| Formula | Space group | Case | lab value | Method | Calculated smallest direct gap [eV] |
|---|---|---|---|---|---|
| AlScN2 | P3m1, no. 156 | biaxially strained by +2.4% in the (0001) plane, cell otherwise fixed | - | LDA | 3.093 |
| antifluorite Mg2Si | - | - | smallest direct gap 2.17 eV | GW (G₀W₀@PBE) | 2.459 |